DFT results

Calculations on V10Ru (No. 12) with r²SCAN yield an average Ru-site bond length (8 nearest neighbors) of 2.577 angstrom.